Si: silicon with 2 B added and 3 Si removed, in charge state −1, structure 96c0c8 by DFT-r2SCAN -> energy relative to the starting structure -0.43 eV